DFT results

We ran PBEsol+DMFT on orthorhombic WV₃C₄ [#38] and found that its Sommerfeld parameter γ is 18.920 mJ/(mol K²).